Simulation summary

r2SCAN meta-GGA run on AsSe glass (atomic ratio As:Se = 36:64) (remark: a learned potential made the glass) finished: DC dielectric constant = 10.134
r2SCAN meta-GGA run on (010) VFe2Pd6 surface [Fmmm], 11.2-Å-thick slab (remark: doubtful) finished: magnetization M = 0.66 Bohr magnetons per atom
r2SCAN meta-GGA run on ThCo2Si2 [I4/mmm] finished: reflectance at 450 nm = 43 %, reflectance at 550 nm = 42 %, reflectance at 633 nm = 41 %, reflectance at 650 nm = 41 %
r2SCAN meta-GGA run on La3Pd6Cu2 [Im-3m] finished: elastic modulus c11 = 119 GPa, elastic modulus c12 = 76.6 GPa, elastic modulus c44 = 45.5 GPa
r2SCAN meta-GGA run on A15 Zr3Hg finished: reflectance at 450 nm = 63 %, reflectance at 550 nm = 64 %, reflectance at 633 nm = 70 %, reflectance at 650 nm = 70 %
HSE06 hybrid DFT run on Al4GeO8 [C2/m] finished: calculated bandgap = 5.95 eV
r2SCAN meta-GGA run on Na3Ag2IrO6 [C2/m] finished: DOS at EF with SOC = 0.31 per eV per atom
PBE0 run on cubic SrTiO3 (remark: the highest polar mode's) finished: νTO(Γ) = 537 cm-1